DFT results

HSE06 + spin-orbit coupling predicts that holes in AgGaSeS [Cc] has a thermopower at 900 K for a doping level of 1e+18 cm⁻³ of 710 uV/K, a thermopower at 900 K for a doping level of 1e+19 cm⁻³ of 512 uV/K, a thermopower at 900 K for a doping level of 1e+20 cm⁻³ of 322 uV/K and a thermopower at 900 K for a doping level of 1e+21 cm⁻³ of 160 uV/K.
r²SCAN + spin-orbit coupling predicts that electrons in Ag3NSeO3 [R3c] (remark: The undoped crystal's own electrons and holes change the coefficient by 10 μV/K or more up to 10¹⁸ per cm³ at 900 K, and the second set's often at heavier doping and lower temperature too. Those values hang on the gap, and on giving electrons and holes the same relaxation time. r2SCAN usually makes a gap too narrow. HSE06 gives these bands a gap of 1.84 eV) has a thermopower at 900 K for a doping level of 1e+18 cm⁻³ of -461 uV/K, a thermopower at 900 K for a doping level of 1e+19 cm⁻³ of -343 uV/K and a thermopower at 900 K for a doping level of 1e+20 cm⁻³ of -162 uV/K.
HSE06 + spin-orbit coupling gives holes in ZrAsO4 [Cm] a thermopower at 900 K for a doping level of 1e+18 cm⁻³ of 796 uV/K, a thermopower at 900 K for a doping level of 1e+19 cm⁻³ of 598 uV/K, a thermopower at 900 K for a doping level of 1e+20 cm⁻³ of 399 uV/K and a thermopower at 900 K for a doping level of 1e+21 cm⁻³ of 199 uV/K.
r²SCAN + spin-orbit coupling gives electrons in CaAl2SiO6 [Cc] a thermopower at 900 K for a doping level of 1e+18 cm⁻³ of -534 uV/K, a thermopower at 900 K for a doping level of 1e+19 cm⁻³ of -337 uV/K and a thermopower at 900 K for a doping level of 1e+20 cm⁻³ of -156 uV/K.
r²SCAN + spin-orbit coupling predicts that electrons in NaNbO2 [P63/mmc] has a thermopower at 900 K for a doping level of 1e+18 cm⁻³ of -831 uV/K, a thermopower at 900 K for a doping level of 1e+19 cm⁻³ of -633 uV/K, a thermopower at 900 K for a doping level of 1e+20 cm⁻³ of -436 uV/K and a thermopower at 900 K for a doping level of 1e+21 cm⁻³ of -246 uV/K.
r²SCAN + spin-orbit coupling gives holes in Na2CaP4O12 [P4/nbm] a thermopower at 900 K for a doping level of 1e+18 cm⁻³ of 751 uV/K, a thermopower at 900 K for a doping level of 1e+19 cm⁻³ of 553 uV/K, a thermopower at 900 K for a doping level of 1e+20 cm⁻³ of 356 uV/K and a thermopower at 900 K for a doping level of 1e+21 cm⁻³ of 174 uV/K.
r²SCAN + spin-orbit coupling gives electrons in SrSeO3 [P21/m] a thermopower at 900 K for a doping level of 1e+18 cm⁻³ of -770 uV/K, a thermopower at 900 K for a doping level of 1e+19 cm⁻³ of -572 uV/K, a thermopower at 900 K for a doping level of 1e+20 cm⁻³ of -374 uV/K and a thermopower at 900 K for a doping level of 1e+21 cm⁻³ of -182 uV/K.
HSE06 + spin-orbit coupling predicts that electrons in SnTaNbO6 [Cm] has a thermopower at 900 K for a doping level of 1e+18 cm⁻³ of -707 uV/K, a thermopower at 900 K for a doping level of 1e+19 cm⁻³ of -509 uV/K, a thermopower at 900 K for a doping level of 1e+20 cm⁻³ of -314 uV/K and a thermopower at 900 K for a doping level of 1e+21 cm⁻³ of -137 uV/K.
HSE06 + spin-orbit coupling predicts that holes in Ba2PdTiO6 [Fm-3m] has a thermopower at 900 K for a doping level of 1e+18 cm⁻³ of 916 uV/K, a thermopower at 900 K for a doping level of 1e+19 cm⁻³ of 718 uV/K, a thermopower at 900 K for a doping level of 1e+20 cm⁻³ of 519 uV/K and a thermopower at 900 K for a doping level of 1e+21 cm⁻³ of 322 uV/K.
r²SCAN + spin-orbit coupling gives holes in clinosafflorite (cobalt diarsenide) (remark: The undoped crystal's own electrons and holes change the coefficient by 10 μV/K or more up to 10¹⁸ per cm³ at 300 K, up to 10²⁰ at 600 K and up to 10²⁰ at 900 K, and the second set's often at heavier doping and lower temperature too. Those values, of which some even have their sign reversed, hang on the gap, and on giving electrons and holes the same relaxation time. r2SCAN usually makes a gap too narrow. HSE06 gives these bands a gap of 0.28 eV) a thermopower at 900 K for a doping level of 1e+18 cm⁻³ of -32 uV/K, a thermopower at 900 K for a doping level of 1e+19 cm⁻³ of -16 uV/K, a thermopower at 900 K for a doping level of 1e+20 cm⁻³ of 107 uV/K and a thermopower at 900 K for a doping level of 1e+21 cm⁻³ of 121 uV/K.
HSE06 + spin-orbit coupling predicts that holes in BaAu2Se2 [I41/amd] has a thermopower at 900 K for a doping level of 1e+18 cm⁻³ of 694 uV/K, a thermopower at 900 K for a doping level of 1e+19 cm⁻³ of 496 uV/K, a thermopower at 900 K for a doping level of 1e+20 cm⁻³ of 300 uV/K and a thermopower at 900 K for a doping level of 1e+21 cm⁻³ of 117 uV/K.
r²SCAN + spin-orbit coupling predicts that holes in Sb2AsSe2 [C2/m] (remark: The undoped crystal's own electrons and holes change the coefficient by 10 μV/K or more up to 10¹⁹ per cm³ at 300 K, up to 10¹⁹ at 600 K and up to 10²⁰ at 900 K, and the second set's often at heavier doping and lower temperature too. Those values, of which some even have their sign reversed, hang on the gap, and on giving electrons and holes the same relaxation time. r2SCAN usually makes a gap too narrow. HSE06 gives these bands a gap of 0.29 eV) has a thermopower at 900 K for a doping level of 1e+18 cm⁻³ of -75 uV/K, a thermopower at 900 K for a doping level of 1e+19 cm⁻³ of -33 uV/K, a thermopower at 900 K for a doping level of 1e+20 cm⁻³ of 163 uV/K and a thermopower at 900 K for a doping level of 1e+21 cm⁻³ of 88 uV/K.